Simulation summary

According to DFT (PBEsol), KRbO [P4/nmm] (remark: without LO-TO splitting) has a maximum zone-center phonon frequency (no LO-TO splitting) of 343 cm⁻¹.